Computed values

## Sc₂TiSnO₇ (space group Cm)
r2SCAN meta-GGA results
volume of the conventional unit cell: 302.5 Å³
number of atoms in the cell: 22

## Ag₂ZnSiO₄ (space group I4̄2m)
r2SCAN meta-GGA results
volume of the conventional unit cell: 204.7 Å³
number of atoms in the cell: 16

## CoBe₃O (space group P4̄m2)
r2SCAN meta-GGA results
volume of the conventional unit cell: 82.80 Å³
number of atoms in the cell: 10

## Ca₃AuGe₃ (space group Pmmn)
r2SCAN meta-GGA results
volume of the conventional unit cell: 339.6 Å³
number of atoms in the cell: 14
volume per atom: 24.26 Å³

## tetragonal Mn₃Ga
r2SCAN meta-GGA results
volume of the conventional unit cell (8 atoms): 106.5 Å³
volume per atom: 13.31 Å³

## Ca₂NiAuIn₄ (space group Amm2)
optPBE-vdW results
volume of the conventional unit cell (16 atoms): 374.9 Å³
volume per atom: 23.43 Å³

## MgTaCo₆ (space group P4/mmm)
EAM (force field) results
volume of the conventional unit cell (8 atoms): 105.6 Å³

## Ta₂TiSi₂C₅ (space group P3m1)
OFR2 results
volume of the conventional unit cell: 123.8 Å³
number of atoms in the cell: 10
volume per atom: 12.38 Å³

## C10H16FeN6O2 (space group Cc)
r2SCAN+rVV10 results
volume of the conventional unit cell (140 atoms): 1295 Å³

## HfHgCu₄ (space group F4̄3m)
DFT (PBEsol) results
volume of the conventional unit cell: 332.7 Å³
number of formula units Z: 4
volume per atom: 13.86 Å³

## NbCu₅ (space group R3̄c)
r2SCAN meta-GGA results
volume of the conventional unit cell (hexagonal axes, Z = 6): 457.6 Å³
volume per atom: 12.71 Å³

## Pd₈TeS (space group P4̄)
HSE12 results
volume of the conventional unit cell: 158.5 Å³
number of formula units Z: 1
volume per atom: 15.85 Å³

## Sr₂ZnSn₂OS₆ (space group P4̄2₁m)
DFT (PBEsol) results
volume of the conventional unit cell (Z = 2): 581.8 Å³

## infinite-layer SrCuO₂ (space group P4/mmm)
r2SCAN+rVV10 results
volume of the conventional unit cell: 52.37 Å³
number of atoms in the cell: 4

## Zr₂AgNi₃In₂ (space group P4̄m2)
WC results
volume of the conventional unit cell (8 atoms): 129.4 Å³

## hcp Zn (space group P63/mmc)
DFT (PBEsol) results
volume of the conventional unit cell: 28.04 Å³
number of atoms in the cell: 2

## Fe₃Co (space group R3̄m)
r2SCAN meta-GGA results
volume of the conventional unit cell (hexagonal axes): 137.6 Å³
number of atoms in the cell: 12

## Ba₂Bi₂O₂Te₃ (space group C2/m)
r2SCAN meta-GGA results
volume of the conventional unit cell: 554.4 Å³
number of formula units Z: 2

## Tl₂SrO₄ (space group Pnma)
r2SCAN meta-GGA results
volume of the conventional unit cell: 406.6 Å³
number of formula units Z: 4
volume per atom: 14.52 Å³

## In2Ga3As3Sb2 (space group R3m)
N12 results
volume of the conventional unit cell (hexagonal axes): 817.0 Å³
number of formula units Z: 3

## B1 YSb
CHGNet 0.3.0 (machine-learned potential) results
volume of the conventional unit cell (Z = 4): 240.1 Å³
volume per atom: 30.02 Å³

## Ti₃Pt₃GeSi₂ (space group P6̄2m)
MACE-MPA-0 (machine-learned potential) results
volume of the conventional unit cell: 138.4 Å³
number of formula units Z: 1

## Co₄Ni₃Pd (space group P4/mmm)
r2SCAN meta-GGA results
volume of the conventional unit cell (Z = 1): 90.16 Å³

## YNiHgZn₃ (space group R3m)
r2SCAN meta-GGA results
volume of the conventional unit cell (hexagonal axes): 296.1 Å³
number of atoms in the cell: 18

## TiV₂C₂N (space group C2)
r2SCAN meta-GGA results
volume of the conventional unit cell: 109.8 Å³
number of atoms in the cell: 12

## Li₂ScTaS₄ (space group P2/m)
PET-OMAD-S (machine-learned potential) results
volume of the conventional unit cell: 130.3 Å³
number of atoms in the cell: 8

## Zn₂Sn₂SSe₂Te (space group Pmm2)
r2SCAN+SOC results
volume of the conventional unit cell: 188.3 Å³
number of atoms in the cell: 8
volume per atom: 23.54 Å³

## Ba₆NiRh (space group R3̄)
r2SCAN meta-GGA results
volume of the conventional unit cell (hexagonal axes, 24 atoms): 1139 Å³

## HfCuGa₅ (space group P4/mmm)
vdW-DF3-opt1 results
volume of the conventional unit cell: 115.3 Å³
number of formula units Z: 1

## Mo₃B₂ (space group Immm)
r2SCAN meta-GGA results
volume of the conventional unit cell: 115.7 Å³
number of atoms in the cell: 10

## Rb₂ZnGeSe₄ (space group I4̄2m)
PET-OMAD-S (machine-learned potential) results
volume of the conventional unit cell: 435.9 Å³
number of atoms in the cell: 16
volume per atom: 27.24 Å³

## NaGaTe₂ (space group C2/c)
r2SCAN meta-GGA results
volume of the conventional unit cell (16 atoms): 489.8 Å³